TlSbP$_{2}$S$_{6}$ [P2$_{1}$, no. 4], temperature: 300 K by r2SCAN+rVV10 → phonon thermal conductivity 0.56 W/(m·K), k$_{L}$ (no isotope scattering) 0.56 W/(m·K), κ$_{L}$ at 100 nm grain size 0.44 W/(m·K), thermal diffusivity due to phonons 0.38 mm²/s, C$_{V}$ 1.49 MJ/(m³ K), heat-capacity-weighted phonon–phonon linewidth in per cent of frequency 3.9
Zr$_{4}$BN [Imma, no. 74] by r2SCAN → phonon cutoff energy 80 meV
Sn$_{3}$Se$_{4}$Te$_{2}$ [P-3m1, no. 164], [11-20] axis strained uniaxially by -1.6% by rVV10 → lowest optical phonon frequency at Γ (imaginary shown as negative) 18.51 cm-1
Ga$_{3}$In$_{3}$N$_{4}$Sb$_{2}$ [P3m1, no. 156] by PET-MAD-S 1.6 (machine-learned potential) (remark: without LO-TO splitting) → ω$_{max}$(Γ) 655 cm-1
3R-TaS$_{2}$ by optB88-vdW → sliding energy barrier 1.32 meV Å⁻², barrier height for layer gliding (at the higher-barrier gap where there are two) 1.32 meV Å⁻²
Al$_{2}$Cu$_{3}$La [Cmmm, no. 65] by r2SCAN → magnitude of the Al quadrupole coupling constant 1.69 MHz, maximum aluminum nuclear quadrupole resonance (NQR) frequency 0.475 MHz
GaYF$_{6}$ [Fm-3m, no. 225] by r2SCAN → minimum gallium–fluorine bond distance d$_{min}$ 1.89 Å, minimum yttrium–fluorine bond distance d$_{min}$ 2.17 Å
IrAgZn2 [P4/mmm] by r2SCAN → calculated band gap with SOC 0.00 eV